Crystal & Symmetry & Method & Average volume per atom [A^3/atom] \\
\hline
CsErO$_{2}$ & Pbca & r²SCAN+rVV10 & 22.3 \\
NaFe$_{3}$Ni$_{4}$Sb$_{4}$ & P$\bar{4}$3m & r2SCAN & 17.2 \\